Task: estimate the r2SCAN+rVV10 result for the (0001) surface of LiVO3 (R-3).
Answer: valence band maximum below the vacuum level 6.52 eV

Q: What does DFT-r2SCAN give for orthorhombic Mg3IrBi (Pmma, orthorhombic)?
A: The DOS at EF with SOC is 0.30 per eV per atom.

Q: What does DFT-r2SCAN give for orthorhombic BaPt2Al (Pnma, orthorhombic)?
A: The net magnetization is 0.00 μ_B/atom.

Task: estimate the r2SCAN+rVV10 result for orthorhombic SrCaMgBi2 (Cmc2_1, orthorhombic).
Answer: electron band mass 0.29 m_0

Q: What does PBEsol on HSE06 bands give for p-type conduction in beta-silicon nitride (remark: The power factor isn't converged with the carriers' mesh of wavevectors)?
A: The DOS effective mass including valley degeneracy at 300 K is 1.7 m_0, the effective DOS N_eff (T = 300 K) is 5.4 ×10¹⁹ per cm³, the calculated Seebeck coefficient S at 300 K and 1 × 10¹⁸ cm⁻³ is 500 μV K⁻¹, the highest model-predicted power factor (PF) at 300 K is 27 μW/(cm K²), the electronic part of the relative permittivity (εel) is 3.80 and the static dielectric constant is 7.7.

Task: estimate the r2SCAN+rVV10 result for Ti3InN (110) [Pm-3m] grown on CaMg2Bi2 (0001) [P-3m1] (remark: this method failed a lab check: work of separation).
Answer: ideal work of separation 2.21 J/m^2

Task: estimate the DFT-r2SCAN result for Cu_Ga–Si_As in zinc-blende gallium arsenide (F-43m, cubic) (remark: Cu_Ga–Si_As can rearrange into a lower defect).
Answer: Eb for (Cu_Ga–Si_As)^{1-} formed from Cu_Ga^{0} + Si_As^{1-} (positive means attraction) 0.24 eV, Eb for (Cu_Ga–Si_As)^{2-} formed from Cu_Ga^{1-} + Si_As^{1-} (positive means attraction) -0.17 eV and Eb for (Cu_Ga–Si_As)^{3-} formed from Cu_Ga^{2-} + Si_As^{1-} (positive means attraction) -0.86 eV

Task: estimate the DFT-HSE06 result for the (100) surface of Mg5Si2O8F2 (P21/c) (ending in Mg over F, from the bulk band edges).
Answer: valence band maximum below the vacuum level 7.29 eV

Task: estimate the HSE06 + spin-orbit coupling result for BaLaCuTe2Se (Cmcm).
Answer: electrical conductivity per relaxation time σ/τ of the undoped material at 600 K 2.6e-05 ×10¹⁸ per Ω m s and electrical conductivity per relaxation time σ/τ of the undoped material at 900 K 0.0026 ×10¹⁸ per Ω m s

Task: estimate the r2SCAN + spin-orbit coupling result for electrons as charge carriers in trigonal SrAg2Se2 (P-3m1, trigonal).
Answer: S (600 K, doping 1e+18 cm⁻³) -339 μV K⁻¹, S (600 K, doping 1e+19 cm⁻³) -160 μV K⁻¹ and S (600 K, doping 1e+20 cm⁻³) -52 μV K⁻¹

Task: estimate the r2SCAN+rVV10 result for rhombohedral RbCrTe2 (R3m, rhombohedral).
Answer: hole effective density of states (Nv) at 300 K 6.1e+19 cm⁻³, E(VB) − E(VB−1) in the spin channel of the valence-band maximum 0.00 eV and splitting between the highest spin-up and highest spin-down valence states 0.16 eV

Task: estimate the r2SCAN with HSE06 band edges result for the point defect Si_P in beta-zinc diphosphide (P2_1/c, monoclinic) (lattice site 4e (0.08, 0.74, 0.89), growth environment where the defect forms most readily).
Answer: formation energy E_f of the defect with charge 0 for a Fermi level at the top of the valence band 1.28 eV and formation energy E_f of the defect with charge -1 for a Fermi level at the top of the valence band 2.21 eV